crystal & space group & system & functional & formation energy with the Fermi level at midgap [eV] \\
\hline
Ag₂HfF₆ & #189 & Agᵢ, in the growth environment that most promotes this defect & r2SCAN with HSE06 band edges & 2.08 \\
K3P6N11 & P4132 & interstitial Cu, in equilibrium with the phases into which the crystal would decompose & r2SCAN with HSE06 band edges & 2.21 \\
zinc-blende BP & F-43m & interstitial P, in the growth that favours it most & r2SCAN with HSE06 band edges & 7.77 \\
SrMg₂Sb₂ & #164 & Li(Sr), in the growth environment that most promotes this defect & r2SCAN+rVV10 with HSE06 band edges & 0.33 \\